Calculated properties

Calculations on the lutetium palladium phosphide LuPdP (Amm2) with DFT-HSE06 yield a volume of 18.1 Å³/atom.
Calculations on the Sr-Mg-Cu compound SrMg5Cu2 (Immm) with DFT-r2SCAN yield a field gradient Vzz (Sr) of 4.84 ×10²¹ V/m², a field gradient's asymmetry (Sr) of 0.10, a quadrupole coupling size (Sr) of 35.7 MHz, a highest NQR line (Sr) of 5.94 MHz, a field gradient Vzz (Cu) of -0.75 ×10²¹ V/m² and a field gradient's asymmetry (Cu) of 0.69.
Calculations on ordered Ge0.5Si2Sn0.5C2 (I-4) (+0.75% uniaxial strain along [001]) with vdW-DF2 yield a volume of 14.1 Å³/atom.
With r²SCAN+SOC, we obtain for the tantalum cobalt boride TaCo4B2 (Cmmm) an orbital moments (spins along a, B) of -0.001 μB.
Calculations on the lanthanum copper cobalt oxide La3Cu2CoO9 (P-3m1) with r²SCAN+U yield a volume of 11.3 Å³/atom.
With r²SCAN+rVV10, we obtain for the cadmium tin arsenide Cd2SnAs4 (Pnma) a rms displacement along one axis at 0 K (Cd) of 0.047 Å, a rms displacement along one axis at 0 K (Sn) of 0.040 Å and a rms displacement along one axis at 0 K (As) of 0.044 Å.
With r²SCAN+SOC, we obtain for hole carriers in 1T-HfSe2 (P-3m1) (remark: The undoped crystal's own electrons and holes change the coefficient by 10 μV/K or more up to 10¹⁸ per cm³ at 600 K and up to 10¹⁹ at 900 K, and the second set's often at heavier doping and lower temperature too. Those values hang on the gap, and on giving electrons and holes the same relaxation time. r2SCAN usually makes a gap too narrow. HSE06 gives these bands a gap of 0.96 eV) a Seebeck coefficient at 300 K (doping 1e+18 per cm³) of 462 μV/K, a Seebeck coefficient at 300 K (doping 1e+19 per cm³) of 274 μV/K, a Seebeck coefficient at 300 K (doping 1e+20 per cm³) of 120 μV/K and a Seebeck coefficient at 300 K (doping 1e+21 per cm³) of 30 μV/K.
Calculations on the magnesium iron oxide Mg2FeO4 (Cmmm) (at 600 K) with r²SCAN+U yield a median speed (heat carriers along the best direction) of 3.9 km/s and a median lifetime (heat carriers along the best direction) of 1.8 ps.
Calculations on AgSbTeS (C2/m) with vdW-DF3-opt2 yield a calculated least direct gap of 0.75 eV.
With r²SCAN+U, we obtain for the thallium copper oxide TlCuO2 (R-3m) a formation energy of -0.73 eV/atom.
Calculations on the Mo-Os compound MoOs3 (P63/mmc) with DFT-r2SCAN yield a field gradient Vzz (Mo) of -4.94 ×10²¹ V/m², a field gradient's asymmetry (Mo) of 0.00, a quadrupole coupling size (Mo) of 2.63 MHz and a highest NQR line (Mo) of 0.788 MHz.
With r²SCAN with HSE06 band edges, we obtain for the point defect Sb_{Sn} in ordered BeSnAs1.5P0.5 (C2) an emission width at 300 K (hole capture at charge 0) of 0.24 eV.